Calculated properties

Measurements on MoO3 (orthorhombic MoO3 type, Pnma) find a formation enthalpy of -180.3 kcal/mol (298 K). monoclinic MoO3 [#7] was studied in r2SCAN+rVV10, where its formation energy equals -2.02 eV per atom.
rhombohedral TlInO2 [#166] was studied in r2SCAN shifted to the HSE06 gap, where its refractive index at 589 nm (across c) equals 2.93 and its refractive index at 589 nm (along c) equals 3.15.
Ag3SnF7 [Cm] was studied in r²SCAN, where its elastic constant (C44) equals 14.7 GPa, its elastic constant (C55) equals 11.1 GPa, its elastic constant (C66) equals 12.4 GPa, its elastic constant (C15) equals 13.8 GPa, its elastic constant (C25) equals 5.1 GPa and its elastic constant (C35) equals 8.9 GPa.
Gd6BiO12 [R-3] was studied in HSE, where its calculated gap of one spin equals 3.84 eV.